Computed values

When Sc2MnIr5B2 (P4/mbm) is calculated with GGA-PBE, the volume of the conventional unit cell (20 atoms) is 271.8 Å³. When HfTi4Te8 (C2) is calculated with r²SCAN+rVV10, the volume of the conventional unit cell is 703.8 Å³ and the number of atoms in the cell is 26. We ran r²SCAN on CoGaGe2 (Cmcm) and found that its volume of the conventional unit cell (16 atoms) is 263.7 Å³. When CdSnSi2O7 (C2) is calculated with MACE-MPA-0 (machine-learned potential), the volume of the conventional unit cell is 272.0 Å³ and the number of formula units Z is 2. We ran PBE+D3(BJ) on VPtSe2Te2 (Cm) and found that its volume of the conventional unit cell is 261.1 Å³ and its number of formula units Z is 2. We ran SevenNet-0 (machine-learned potential) on Mn5FeSi2 (Amm2) (remark: doubtful: it relaxed to a cell whose proportions differ from the given one's by over 8%) and found that its volume of the conventional unit cell (16 atoms) is 178.2 Å³. We ran HSE06 on Ca2BiBr (R-3m) and found that its volume of the conventional unit cell (hexagonal axes, Z = 3) is 401.4 Å³. We ran GGA-PBEsol on NbSn4 (I-42m) and found that its volume of the conventional unit cell (Z = 2) is 244.6 Å³. When magnesium germanium diphosphide (MgGeP2) (I-42d) is calculated with HSE06, the volume of the conventional unit cell (16 atoms) is 352.5 Å³. When MoRuNi2 (I-4m2) is calculated with AM05, the volume of the conventional unit cell (8 atoms) is 98.27 Å³. When Mn3GaVSe8 (R3m) is calculated with GGA-PBEsol (remark: doubtful), the volume of the conventional unit cell (hexagonal axes) is 743.4 Å³, the number of atoms in the cell is 39 and the volume per atom is 19.06 Å³. We ran vdW-DF2 on RuOCl2 (Immm) and found that its volume of the conventional unit cell (Z = 2) is 159.3 Å³. We ran GGA-PBE on CuNiTe2 (P-3m1) and found that its volume of the conventional unit cell is 78.90 Å³, its number of formula units Z is 1 and its volume per atom is 19.73 Å³. When ZrTi4MoN6 (P3m1) is calculated with optPBE-vdW, the volume of the conventional unit cell is 122.3 Å³ and the number of atoms in the cell is 12. We ran r²SCAN on titanium mononitride (TiN) and found that its volume of the conventional unit cell (Z = 4) is 75.84 Å³. We ran GGA-PBEsol on TaNbSi2As2 (P4mm) and found that its volume of the conventional unit cell is 94.96 Å³ and its number of formula units Z is 1. We ran r²SCAN+rVV10 on AlB2-type TiB2 (P6/mmm) and found that its volume of the conventional unit cell is 25.44 Å³ and its number of formula units Z is 1. When CrOF2 (P4/mmm) is calculated with LDA (remark: not the ground state), the volume of the conventional unit cell is 49.27 Å³ and the number of formula units Z is 1. We ran GGA-PBE on cubic lead hafnium oxide and found that its volume of the conventional unit cell is 71.60 Å³ and its number of formula units Z is 1. We ran rSCAN on HfZr3O (Pm-3m) and found that its volume of the conventional unit cell (5 atoms) is 92.77 Å³. We ran r²SCAN on Ag8Bi2Sb (C2/m) and found that its volume of the conventional unit cell (Z = 2) is 478.4 Å³. When strontium trisulfide (SrS3) (P-421m) is calculated with r²SCAN, the volume of the conventional unit cell is 180.6 Å³ and the number of formula units Z is 2. We ran r²SCAN-L on Ba3Y2S6 (I4/mmm) and found that its volume of the conventional unit cell (22 atoms) is 661.3 Å³. We ran GGA-PBEsol on MnCo5Ga2 (I4/mmm) and found that its volume of the conventional unit cell (Z = 2) is 179.4 Å³. When RhPt (R-3m) is calculated with GGA-PBE, the volume of the conventional unit cell (hexagonal axes) is 89.45 Å³ and the number of formula units Z is 3. When Co2AlSi (Immm) is calculated with MACE-MPA-0 (machine-learned potential), the volume of the conventional unit cell is 86.72 Å³, the number of formula units Z is 2 and the volume per atom is 10.84 Å³. We ran r²SCAN0+SOC on Cs2SrSe2O8 (R-3m) and found that its volume of the conventional unit cell (hexagonal axes, 39 atoms) is 687.5 Å³ and its volume per atom is 17.63 Å³. We ran HSE06 on Pb3SnSTe3 (R3m) and found that its volume of the conventional unit cell (hexagonal axes) is 763.5 Å³, its number of formula units Z is 3 and its volume per atom is 31.81 Å³. When Mg2Hf7O16 (R-3) is calculated with r²SCAN, the volume of the conventional unit cell (hexagonal axes) is 875.3 Å³ and the number of atoms in the cell is 75. When ScZrP2 (R-3m) is calculated with r²SCAN, the volume of the conventional unit cell (hexagonal axes, Z = 3) is 223.0 Å³. We ran r²SCAN on Al2PuCmO6 (Cm) and found that its volume of the conventional unit cell is 211.2 Å³ and its number of atoms in the cell is 20. When Mg4As2O (I4/mmm) is calculated with GGA-PBEsol, the volume of the conventional unit cell is 230.2 Å³, the number of atoms in the cell is 14 and the volume per atom is 16.44 Å³.